## GaAl6NAs6 (Cm, no. 8)
AM05 results
unit cell volume (28 atoms): 584.0 Å³

## MgMo2O2(PO4)2 (P1, no. 1)
r²SCAN+U results
cell volume (Z = 1): 184.8 Å³
volume per atom: 12.32 Å³

## LaTe2 (Pnma)
PBE results
volume of the conventional unit cell: 389.5 Å³
number of atoms in the cell: 12

## CaAgBi (Pnma)
PBEsol results
unit cell volume (12 atoms): 307.4 Å³
volume per atom: 25.62 Å³

## BaLaI5 (C2/c, no. 15)
PBEsol results
volume of the unit cell: 1076 Å³
number of formula units Z: 4

## PtCu2 (P-62m)
r²SCAN+rVV10 results
unit-cell volume (9 atoms): 118.0 Å³

## Ti3Po2O10 (P-4m2, no. 115)
HSE06 results
volume of the unit cell: 172.1 Å³
number of atoms in the cell: 15
volume per atom: 11.47 Å³

## HgBeTe2 (I-42d, no. 122)
r²SCAN+rVV10 results
volume of the unit cell (Z = 4): 443.2 Å³
volume per atom: 27.70 Å³

## GaBN2 (P3m1)
r2SCAN results
cell volume: 35.32 Å³
number of formula units Z: 1

## Mn2N (dimanganese nitride) (Pnnm, no. 58)
PBEsol results
volume of the conventional unit cell (6 atoms): 55.84 Å³
volume per atom: 9.306 Å³

## ScYO3 (P63/mmc, no. 194)
PBE results
cell volume (10 atoms): 143.1 Å³
volume per atom: 14.31 Å³

## BaVN2 (Cmce, no. 64)
r2SCAN results
cell volume (32 atoms): 529.0 Å³
volume per atom: 16.53 Å³

## Ga2AlSb3 (Cc)
PET-MAD-S 1.6+D3(BJ) (machine-learned potential) results
unit cell volume: 687.5 Å³
number of formula units Z: 4

## CoFe3N4 (Amm2, no. 38)
MACE-MPA-0 (machine-learned potential) results
unit cell volume (Z = 2): 154.7 Å³
volume per atom: 9.667 Å³

## TaNbMo3 (R3m, no. 160)
r2SCAN results
volume of the conventional unit cell (hexagonal axes): 247.5 Å³
number of formula units Z: 3
volume per atom: 16.50 Å³

## rutile germanium(IV) oxide (P42/mnm, no. 136)
PBEsol+D3(BJ) results
cell volume: 57.33 Å³
number of formula units Z: 2
volume per atom: 9.556 Å³